Calculated properties

With r²SCAN+rVV10, we obtain for α2-Ti3Al(0001)/orthorhombic LaYO3(110) (remark: this method failed a lab check: work of separation) a work of separation of 2.09 J/m².
Calculations on Cu1 O2 Ti4 [#63] with DFT-r2SCAN yield a colour CIELAB (L*) of 79, a colour CIELAB (a*) of -1, a colour CIELAB (b*) of 1 and a colour CIELAB (C*) of 1.
Calculations on CsSH (cesium hydrosulfide) [#87] with r²SCAN+rVV10 yield a shear modulus of 11.7 GPa, a Young's modulus of 29.0 GPa, a Poisson ratio of 0.24, a density of 3.65 g/cm³, a hydrostatic bulk modulus of 18.3 GPa and a universal anisotropy index of 0.12.
Calculations on BaAuCrTe3 [P21/m] with r²SCAN+rVV10 yield an energy above hull of 58 meV/atom, a cohesive energy of 3.73 eV/atom, a density of 7.40 g/cm³ and a formation energy with spin-orbit coupling of -0.842 eV/atom.
Calculations on In5 Ni1 Zr1 [#123] with DFT-r2SCAN yield a mean Bader basin volume (Zr) of 17.4 Å³, a mean Bader basin volume (Ni) of 15.2 Å³ and a mean Bader basin volume (In) of 23.0 Å³.
With a dielectric-dependent hybrid+SOC, we obtain for the PbGeO3/CaGeO3 heterojunction, strained to CaGeO3 (001) (remark: this method failed a lab check: barrier for electrons) an electron barrier from the first layer into the second of 1.935 eV.
Calculations on Al2 Ga1 Mo1 Nb4 [#140] with DFT-PBEsol yield a logarithmic mean energy of the phonons that couple of 16.0 meV, a London penetration depth without defects of 94 nm, a coherence length without defects of 28 nm, a spread of the superconducting gap over the Fermi surface of 50 % and a product of λ and the phonons' mean square energy of 289 meV².
With PBE0, we obtain for a defect pair of F in an interstitial position and a substitutional Ca impurity at the Zr site (F_i–Ca_Zr) in monoclinic zirconium oxide [#14] (remark: Ca_Zr–F_i can rearrange into a lower defect; F_i can rearrange into a lower defect) a binding energy (positive if they attract) (Ca_Zr(-2) + F_i(-1) → Ca_Zr–F_i(-3)) of 0.12 eV.